Task: estimate the MS2 result for B2 N1 P1 [P4̄m2, no. 115] (ε_biax = -1.5% in the (001) plane, all other strains zero).
Answer: hole mass (harmonic mean over directions) 0.341 m_e

Q: What does TASK give for As2 K4 Zn1 [R3̄m, no. 166] (under 1 GPa pressure) (remark: doubtful)?
A: The hole mass (harmonic mean over directions) is 3.427 m_e.